{"compound": "Ta9Nb2", "space_group": "C2/m", "method": "r²SCAN", "permittivity at 633 nm (ε1)": -3.9, "permittivity at 633 nm (ε2)": 7.2}
{"compound": "amorphous zirconium titanium lanthanum oxide (Ti/(Zr+Ti+La) = 0.42, La/(Zr+Ti+La) = 0.08)", "method": "r2SCAN+rVV10", "remark": "a learned potential made the glass", "harmonic heat capacity (100 K) [J/(g K)]": 0.193, "harmonic heat capacity (150 K) [J/(g K)]": 0.307, "harmonic heat capacity (200 K) [J/(g K)]": 0.397, "harmonic heat capacity (250 K) [J/(g K)]": 0.463, "harmonic heat capacity (300 K) [J/(g K)]": 0.511, "harmonic heat capacity (400 K) [J/(g K)]": 0.573}
{"compound": "BiGaV2O8", "space_group": "P-3m1, #164", "method": "r2SCAN shifted to the HSE06 gap + SOC", "refractive index at long wavelengths": 2.15, "electronic permittivity": 4.62, "refractive index at 589 nm": 2.23, "birefringence at long wavelengths": 0.085, "birefringence at 589 nm": 0.068, "Abbe number": 18}
{"compound": "zinc metavanadate", "space_group": "Amm2, #38", "system": "-1% (001) biaxial strain", "method": "PBEsol", "lowest optical phonon at the zone centre (negative if imaginary) [cm⁻¹]": 47.52, "mean electronic relative permittivity": 4.138, "long-wavelength refractive index (mean over directions)": 2.034}
{"compound": "Sr3Ca2Au2", "space_group": "C2/m, #12", "method": "r²SCAN", "cohesive energy [eV/atom]": 2.85, "density [g/cm³]": 4.83, "formation energy with spin-orbit coupling [eV/atom]": -0.517}
{"compound": "BaB2Se4", "space_group": "Cc", "system": "at 600 K", "method": "r2SCAN+rVV10", "lattice thermal conductivity [W/(m K)]": 0.52, "isotopically pure lattice thermal conductivity [W/(m K)]": 0.54, "lattice thermal conductivity in 100 nm grains [W/(m K)]": 0.48, "lattice thermal diffusivity [mm²/s]": 0.32, "isochoric heat capacity [MJ/(m³ K)]": 1.62, "heat capacity weighted anharmonic linewidth percent of frequency": 6.4}
{"compound": "Pt3SSe2Te3", "space_group": "P3m1, #156", "method": "r2SCAN+D3(BJ)", "formation energy [eV per atom]": -0.40}
{"compound": "Hf5Zn4Al", "space_group": "P4/mmm, #123", "method": "r²SCAN", "mean interband ε2 from 800 to 2500 nm": 32}
{"compound": "CaNbAl11", "space_group": "C2/m", "method": "r²SCAN", "states at the Fermi level [per eV per atom]": 0.31}
{"compound": "CdAl2Te2Se2", "space_group": "P1", "method": "r2SCAN+rVV10", "electron density of states mass [m_e]": 0.23, "effective density of conduction states at 300 K [per cm³]": 2.8e+18, "distance to the next conduction band [eV]": 0.56, "hole mass [m_e]": 1.0, "hole density of states mass [m_e]": 2.3, "effective density of valence states at 300 K [per cm³]": 8.8e+19}
{"compound": "Li2BaGeSe3S", "space_group": "Cm, #8", "method": "r2SCAN+rVV10", "volume [Å³ per atom]": 24.6}
{"compound": "Y3PdCd2", "space_group": "P4/mmm, #123", "method": "MS-PBEl", "remark": "doubtful: it includes the strain energy of another functional's geometry", "formation energy [eV per atom]": -0.59}